Task: estimate the DFT-r2SCAN result for B5 Ba2 Li1 O10 [P2_1/m] (remark: without LO-TO splitting).
Answer: highest zone-center phonon frequency 1455 cm⁻¹

Task: estimate the DFT-PBEsol result for NbMo4Pt2Al [P-4m2].
Answer: lowest optical phonon at the zone centre (negative if imaginary) 90.88 cm⁻¹

Q: What does DFT-HSE06 give for Al7 As6 P2 Sb1 [Pm]?
A: The calculated band gap is 0.42 eV.

Q: What does DFT-r2SCAN give for TiNiSi-type TbPdAl?
A: The absorption of a small sphere in water (400 to 700 nm) is 20 μm²/μm³ and the absorption of a small sphere in water (700 to 1350 nm) is 4.5 μm²/μm³.

Task: estimate the r2SCAN+U result for Cs3 F6 Mo1 [Fm-3m].
Answer: energy above hull 0.0 meV/atom and density 4.45 g/cm³

Task: estimate the DFT-r2SCAN result for Ru2 Sn1 Y5 [I4/mcm].
Answer: formation energy -0.49 eV per atom

Task: estimate the r2SCAN+SOC result for Pt [P6_3/mmc].
Answer: calculated band gap 0.00 eV
As measured, Pt (Fm-3m) has a band gap of 0 eV (a metal, no gap).

Q: What does DFT-r2SCAN give for LiZnF3 [R3c]?
A: The energy above hull is 6 meV/atom, the cohesive energy is 3.95 eV/atom and the density is 4.21 g/cm³.

Task: estimate the r2SCAN+rVV10 result for (Al2O3)0.397(Y2O3)0.19(ZrO2)0.286(BaO)0.127 glass (remark: a learned potential made the glass).
Answer: density 4.377 g/cm³, Young's modulus 114.785 GPa, mean coordination of the cations 5.536, mean bond length 2.138 Å and formation energy -3.482 eV/atom

Q: What does HSE06+D3(BJ) give for C4H6I2N2Zn [Cmcm]?
A: The mean electron effective mass is 0.81 electron masses.

Task: estimate the r2SCAN+SOC result for CsBe2GaF8 [R-3m].
Answer: valence spin splitting 0.00 meV, valence spin splitting coefficient α 0.00 eV Å, conduction spin splitting 0.00 meV and conduction spin splitting coefficient α 0.00 eV Å

Task: estimate the DFT-r2SCAN result for LaY3Rh4 [R-3m].
Answer: permittivity at 633 nm (ε1) -3.2 and permittivity at 633 nm (ε2) 11

Task: estimate the DFT (LDA) result for ordered PtSi0.75Ge1.25 [P-43m].
Answer: volume 16.9 Å³ per atom

Q: What does SCAN+rVV10 give for the (11-20) Pb1 Te1 surface [P6_3/mmc] (13.5 Å thick) (remark: doubtful: it includes the strain energy of another functional's geometry)?
A: The surface energy is 0.38 J/m².

Task: estimate the DFT-r2SCAN result for a neutral vacant germanium site (VGe) (site 3 of 3) in Ge3 Se1 Sn2 Te4 [Cm] (30-atom supercell, referenced to the pure elements) (remark: doubtful: it includes the strain energy of another functional's geometry).
Answer: formation energy 0.08 eV

Task: estimate the DFT-r2SCAN result for Ag1 Ca4 [I-42d].
Answer: energy above hull 51 meV/atom, cohesive energy 2.33 eV/atom and density 2.37 g/cm³

Q: What does DFT-r2SCAN give for S3 Sc1 U1 [Cmcm] (calculated at 300 K)?
A: The cubic forces at classical thermal displacements percent of harmonic is 16, the four phonon percent of heat carrying phonons scattering is 9 and the tunnelling percent of conductivity is 3.

Task: estimate the SOGGA result for monoclinic AlNbO4 [C2/m] (-1% isotropic strain within the (001) plane).
Answer: volume 11.5 Å³ per atom

Task: estimate the DFT-r2SCAN result for La8 Pt1 Sn2 [C2/m].
Answer: shear modulus 13.1 GPa, Young's modulus 35.5 GPa, Poisson ratio 0.35, density 7.12 g/cm³, hydrostatic bulk modulus 37.5 GPa and universal anisotropy index 3.2

Q: What does DFT-r2SCAN give for the Pt3Mo/alumina interface (remark: a learned potential made the glass)?
A: The work function of the parted electrode is 4.885 eV and the unrelaxed work of separation is 1.572 J/m².

Task: estimate the r2SCAN+U+rVV10 result for MnAl2I4Br4 [C2/m].
Answer: electron density of states mass 1.1 m_e, effective density of conduction states at 300 K 2.7e+19 per cm³, distance to the next conduction band of its spin 0.18 eV, hole mass 6.6 m_e, hole density of states mass 5.0 m_e and effective density of valence states at 300 K 2.8e+20 per cm³

Task: estimate the DFT-r2SCAN result for ErTiGe [P4/nmm].
Answer: wavelength (dip in reflectance) 700 nm and reflectance (dip in reflectance) 41 %

Task: estimate the r2SCAN+rVV10 result for Si2CN4(100) [Aea2]/palladium(111) [Fm-3m] (remark: an idealized interface; this method failed its lab check).
Answer: inverse interface capacitance with frozen ions -4.0 m²/F and added equivalent oxide thickness with frozen ions -1.4 Å

Task: estimate the DFT-r2SCAN result for Hf3AgC [Cmcm].
Answer: volume 17.5 Å³ per atom

Q: What does r2SCAN+U give for Li2FeGeO4 [Pmn21]?
A: The formation energy is -2.04 eV per atom.

Task: estimate the DFT-HSE06 result for Hf1 Na6 S9 Sn2 [C2/m].
Answer: calculated band gap 2.63 eV

Task: estimate the DFT-PBEsol result for As1 Nb1 P5 Ta2 V3 [Cm].
Answer: calculated band gap 0.00 eV

Q: What does r2SCAN+U give for Ba1 Co2 O14 P4 [P-1]?
A: The field gradient Vzz (Ba) is 14.5 ×10²¹ V/m², the field gradient's asymmetry (Ba) is 0.62, the quadrupole coupling size (Ba) is 82.8 MHz, the highest NQR line (Ba) is 44.0 MHz, the field gradient Vzz (Co) is 21.2 ×10²¹ V/m² and the field gradient's asymmetry (Co) is 0.27.

Task: estimate the BEEF-vdW result for As4 B3 Sb1 [P-4m2].
Answer: calculated band gap 0.00 eV

Q: What does M08-SO give for In1 Na1 P2 S3 Se3 [P1]?
A: The calculated band gap is 4.42 eV.

Task: estimate the r2SCAN+U result for Co2 F2 Mg1 O8 P2 [P-1].
Answer: mean Bader charge (Mg) 1.78 e, mean Bader charge (Co) 1.88 e, mean Bader charge (P) 3.89 e, mean Bader charge (O) -1.47 e and mean Bader charge (F) -0.78 e

Task: estimate the r2SCAN+rVV10 result for tellurium dioxide (110) [P4_12_12]/copper gallium diselenide (101) [I-42d].
Answer: work of separation 0.543 J/m², shortest distance across 1.89 Å and interface dipole -0.773 eV